Simulation summary

amorphous Ge33.33O66.67, substitutional tungsten impurity at the germanium site
functional: DFT-HSE06
remark: this method failed its lab check; a learned potential made the glass
standard deviation over sites of the transition level above valence band (+2/+1): 0.37 eV
standard deviation over sites of the transition level above valence band (+1/0): 0.39 eV

amorphous Ta28.57O71.43, substitutional phosphorus impurity at the tantalum site
functional: DFT-HSE06
remark: this method failed its lab check; a learned potential made the glass; the carrier often lies away from the defect
standard deviation over sites of the transition level above valence band (+1/0): 0.23 eV
standard deviation over sites of the transition level above valence band (0/-1): 0.20 eV
standard deviation over sites of the transition level above valence band (-1/-2): 0.47 eV

amorphous O0.5714In0.1429Ga0.1429Zn0.1429, holes trapped by the film itself
functional: DFT-HSE06
remark: this method failed its lab check; a learned potential made the glass
standard deviation over sites of the transition level above valence band (+2/+1): 0.34 eV
standard deviation over sites of the transition level above valence band (+1/0): 0.11 eV
standard deviation over sites of the transition level above valence band (+2/0): 0.18 eV

amorphous Si40N40O20, substitutional iridium impurity at the silicon site
functional: DFT-HSE06
remark: this method failed its lab check in oxides; a learned potential made the glass
standard deviation over sites of the transition level above valence band (+1/0): 0.34 eV
standard deviation over sites of the transition level above valence band (0/-1): 0.50 eV
standard deviation over sites of the transition level above valence band (-1/-2): 0.70 eV